Simulation summary

Q: What does DFT (r2SCAN) give for triclinic KCuPd2F8 (No. 2)?
A: The total magnetic moment per atom is 0.00 μ_B/atom.

Task: estimate the hybrid DFT (HSE06) result for SrAcAlTiO6 (R3m).
Answer: total magnetic moment per atom 0.00 μ_B/atom

Q: What does DFT (r2SCAN) give for monoclinic GaCr5S8 (No. 8)?
A: The total magnetic moment per atom is 0.00 μ_B/atom.

Q: What does DFT-LDA give for tetragonal FePdPt2 (No. 123) (-0.75% uniaxial strain along [110])?
A: The total magnetic moment per atom is 1.04 μ_B/atom.

Q: What does r2SCAN+U give for cubic LaVF6 (No. 225)?
A: The total magnetic moment per atom is 0.25 μ_B/atom.

Task: estimate the r2SCAN+rVV10 result for orthorhombic Ba9Cd4Sb8Te (No. 44).
Answer: total magnetic moment per atom 0.00 μ_B/atom

Q: What does hybrid DFT (HSE06) give for hexagonal Re3Se2Te4 (No. 187)?
A: The total magnetic moment per atom is 0.31 μ_B/atom.

Q: What does DFT (r2SCAN) give for pyrochlore gadolinium hafnate?
A: The total magnetic moment per atom is 0.00 μ_B/atom.